DFT results

| Formula | Space group | Theory | Remark | Result |
|---|---|---|---|---|
| IrMoO5 | Amm2, No. 38 | LDA | - | volume of the unit cell (Z = 2) 177.2 Å³ |
| In2PAs | P-4m2 | r2SCAN+rVV10 | - | unit cell volume 107.2 Å³; number of formula units Z 1 |
| β-BaV2(P2O7)2 | - | r2SCAN+U | - | cell volume V (21 atoms) 285.8 Å³ |
| Ca16V15MoO48 | P-1, No. 2 | r2SCAN+U | - | conventional cell volume 868.0 Å³; number of atoms in the cell 80 |
| CaMg2Sb2 | P-3m1 | PET-OMAD-S (machine-learned potential) | - | cell volume V 138.4 Å³; number of atoms in the cell 5 |
| IrCo4Ni3 | P3m1 | r2SCAN | - | unit-cell volume (Z = 1) 90.78 Å³; volume per atom 11.35 Å³ |
| KScBrCl2 | Cmcm, No. 63 | r2SCAN+rVV10 | - | unit cell volume 540.0 Å³; number of atoms in the cell 20 |
| SrMnSO2 | P4/mmm, No. 123 | LDA | not the ground state | unit-cell volume 67.16 Å³; number of formula units Z 1; volume per atom 13.43 Å³ |
| Ag2CuF4 | C2/m, No. 12 | r2SCAN | - | volume of the unit cell (14 atoms) 180.2 Å³; volume per atom 12.87 Å³ |
| KAgBr2 | P-3m1 | r2SCAN | - | volume of the unit cell 117.3 Å³; number of formula units Z 1 |
| WMoSe2Te2 | P3m1, No. 156 | PBE+D3(BJ) | - | volume of the unit cell 131.7 Å³; number of atoms in the cell 6 |
| marcasite-type RuSb2 | - | r2SCAN | - | cell volume V 129.0 Å³; number of formula units Z 2 |
| LaMoN3 | R3c | r2SCAN+rVV10 | - | conventional cell volume (hexagonal axes, Z = 6) 389.7 Å³ |
| Zr4AlC3 | P63/mmc, No. 194 | r2SCAN | - | unit cell volume (16 atoms) 244.5 Å³ |
| LiNi2Sn | Fm-3m | PBEsol | - | unit-cell volume (16 atoms) 207.1 Å³ |
| NaSrYBr6 | P-31c | r2SCAN+rVV10 | - | unit cell volume (18 atoms) 600.3 Å³; volume per atom 33.35 Å³ |